GeOsSe (Pca2₁, No. 29) by r²SCAN+rVV10 -> magnetic moment 0.00 μB per formula unit
PtZnGa (F-43m, No. 216) by DFT (r2SCAN) -> magnetic moment 0.00 μB per formula unit
Mo₂GaAlB₂ (Amm2, No. 38) by DFT (r2SCAN) -> magnetic moment 0.00 μB per formula unit
CoFe (Cmmm, No. 65) by WC -> magnetic moment 4.22 μB per formula unit